First-principles data

When NbRb3SeTe3 (R3m) is calculated with r2SCAN+rVV10 (remark: elastically unstable), the single-crystal elastic constant C11 is 19.3 GPa, the single-crystal elastic constant C12 is 11.9 GPa, the single-crystal elastic constant C13 is 9.8 GPa, the single-crystal elastic constant C33 is 27.7 GPa, the single-crystal elastic constant C44 is 6.1 GPa and the single-crystal elastic constant C14 is -7.0 GPa.

We ran DFT (r2SCAN) on Ag2LaO4 (C2/c) and found that its average on-site force constant of Ag is 283 N/m, its average on-site force constant of La is 151 N/m and its average on-site force constant of O is 149 N/m.

We ran DFT (r2SCAN) on AgBa2Cd3 (R-3m) (keeping the Ba2Mg3Ag lattice) and found that its ρλ along the c-axis is 18.57 10⁻¹⁶ Ω m².

When NaO3RbTi (C2/c) is calculated with DFT (r2SCAN), the electron mass 6° off the ab-plane normal is 1.3 m_0, the effective mass mn* for electrons 6° away from the a axis is 2.4 m_0 and the electron m* (∥ b) is 8.6 m_0.

When the CoSc5(001) surface (C2/m) is calculated with DFT (r2SCAN), the E_vac − EF is 3.26 eV.

We ran r2SCAN+rVV10 on I-copper(I) tetrathiomolybdate (I-42m) and found that its linear pressure coefficient of Eg is -78.5 meV/GPa, its theoretical volume deformation potential of the band gap aV is 1.98 eV, its theoretical rate of change of the minimum vertical gap with the natural logarithm of volume is 1.42 eV and its B is 25.3 GPa.

We ran DFT (r2SCAN) on B12CaY (Fm-3m) and found that its imaginary part of the interband dielectric function at 0.5 eV is 16, its imaginary part of the interband dielectric function at 0.75 eV is 15, its imaginary part of the interband dielectric function at 1 eV is 4.0, its imaginary part of the interband dielectric function at 1.25 eV is 1.7, its imaginary part of the interband dielectric function at 1.5 eV is 1.0 and its imaginary part of the interband dielectric function at 2 eV is 0.78.

When Cu5Y4Zr (P4/mmm) is calculated with DFT (r2SCAN), the zz component of the Zr electric-field-gradient tensor in its principal axis system is 6.90 ×10²¹ V/m², the EFG asymmetry parameter η at the Zr site is 0.00, the Zr quadrupolar coupling magnitude is 29.4 MHz and the highest pure quadrupole resonance frequency of zirconium is 8.81 MHz.